Computed values

Compound & Space group & Method & Result & experiment \\
\hline
monoclinic ZrBa$_2$Se$_4$ & P2$_1$/m & r2SCAN+rVV10 & effective electron mass at 2° to the ab-plane normal 0.56 m_e; electron effective mass along [010] 0.76 m_e; m$_e$* at 2° from a 1.3 m_e & - \\
tetragonal YFrS$_4$ & P4/nbm & r2SCAN+rVV10 & m$_n$* parallel to the (001) plane 0.44 m_e; electron effective mass along c 2.3 m_e & - \\
tetragonal GeF$_4$ (germanium tetrafluoride) & I4/mmm & r2SCAN+rVV10 & m$_n$* parallel to the (001) plane 0.57 m_e; electron effective mass along c 0.96 m_e & - \\
monoclinic Na$_{2}$ScSbSe$_{4}$ & #10 & r2SCAN+rVV10 & electron effective mass along [010] 0.38 m_e; electron mass 8° off the [101] direction 1.3 m_e; electron mass 6° off the [10$\bar{1}$] direction 4.6 m_e & - \\
wurtzstannite copper zinc silicon selenide & - & DFT (r2SCAN) & effective electron mass in the a direction 0.14 m_e; electron effective mass along c 0.15 m_e; electron effective mass along [010] 0.17 m_e & - \\
monoclinic Bi$_2$AcRb$_3$S$_6$ & C2/m & r2SCAN+rVV10 & m$_e$* at 4° from a 0.61 m_e; electron effective mass along [010] 0.70 m_e; effective electron mass at 4° to the ab-plane normal 4.6 m_e & - \\
triclinic H$_3$S$_2$ & P1 & r2SCAN+rVV10 & electron mass 22° off the [1$\bar{1}$1] direction 0.29 m_e; electron effective mass m* along a direction tilted 20° from the reciprocal axis a* 2.2 m_e; electron mass 9° off the [011] direction 5.7 m_e & - \\
trigonal ordered W$_{0.25}$Mo$_{0.75}$Te$_{0.5}$Se$_{1.5}$ & P3m1 & r2SCAN+rVV10 & m$_n$* parallel to the (001) plane 0.52 m_e & - \\
TlNb(AsO4)2 & P-3m1 & DFT (r2SCAN) & m$_n$* parallel to the (001) plane 0.75 m_e & - \\
triclinic CoClF$_2$ & P$\bar{1}$ & r2SCAN+U+rVV10 & conduction-band effective mass at 6° to the b direction 0.43 m_e; m$_e$* at 6° from a 4.1 m_e; electron effective mass perpendicular to the ab plane 32 m_e & - \\
rhombohedral AlGdCO & R$\bar{3}$m & DFT (r2SCAN) & m$_n$* parallel to the (001) plane 0.25 m_e; electron effective mass along c 3.5 m_e & - \\
monoclinic FeCa$_5$O$_6$ & C2/m & r2SCAN+U & m$_e$* at 16° from a 0.75 m_e; electron effective mass along [010] 1.1 m_e; effective electron mass at 16° to the ab-plane normal 1.5 m_e & - \\
Ag3RuBr2F6 & C2/m & DFT (r2SCAN) & electron mass 15° off the [101] direction 7.4 m_e; electron effective mass along [010] 16 m_e & - \\
Rb2PbCd2Te4 & C2/m & r2SCAN+rVV10 & electron effective mass along [010] 0.27 m_e; m$_e$* at 3° from a 0.35 m_e; effective electron mass at 3° to the ab-plane normal 2.3 m_e & - \\
monoclinic Tc$_2$Lu$_5$O$_{12}$ & C2/m & DFT (r2SCAN) & m$_e$* at 2° from a 1.4 m_e; electron effective mass along [010] 3.7 m_e; effective electron mass at 2° to the ab-plane normal 9.1 m_e & - \\
monoclinic Cr$_3$AlCa$_6$Si$_6$O$_{24}$ & C2/c & r2SCAN+U & electron effective mass at 9° from the c axis 24 m_e; electron effective mass m* along a direction tilted 9° from the reciprocal axis a* 35 m_e & - \\
tetragonal AgAuF$_4$ (silver tetrafluoroaurate) & I4/mcm & DFT (r2SCAN) & m$_n$* parallel to the (001) plane 3.5 m_e; electron effective mass along c 1.0 m_e & - \\
orthorhombic YCmZr$_2$O$_7$ & Imma & DFT (r2SCAN) & effective electron mass in the a direction 0.71 m_e; electron effective mass along c 0.71 m_e; electron effective mass along [010] 0.73 m_e & - \\
trigonal Mn$_2$AtBr$_3$ & P$\bar{3}$m1 & r2SCAN+U+rVV10 & m$_n$* parallel to the (001) plane 1.2 m_e & - \\
monoclinic Mg$_3$AsP & P2$_1$/m & r2SCAN+rVV10 & electron effective mass along [010] 0.18 m_e; electron effective mass perpendicular to the bc plane 0.91 m_e; electron effective mass along c 2.0 m_e & - \\
monoclinic In$_4$HgI$_2$Cl$_2$ & C2/m & r2SCAN+rVV10 & electron effective mass at 20° from the c axis 0.20 m_e; electron effective mass along [010] 0.59 m_e; electron mass 18° off the [101] direction 2.4 m_e & - \\
Cs2RhF6 & I4/mmm & DFT (r2SCAN) & m$_n$* parallel to the (001) plane 12 m_e; electron effective mass along c 17 m_e & - \\
monoclinic C$_9$H$_{19}$BN$_4$O$_5$ & Cc & r2SCAN+rVV10 & electron effective mass m* along a direction tilted 7° from the reciprocal axis a* 0.94 m_e; electron effective mass along [010] 0.95 m_e; electron effective mass at 7° from the c axis 2.2 m_e & - \\
SnSe2 & Ibam & r2SCAN+rVV10 & electron effective mass along c 0.48 m_e; electron effective mass along [010] 0.53 m_e; effective electron mass in the a direction 0.62 m_e & SnSe2 (P-3m1): electron mass = 0.4 m_e (single crystal, effective mass, n-type, uncertainty 0.2); SnSe2 (trigonal, P-3m1): electron mass = 0.4 m_e \\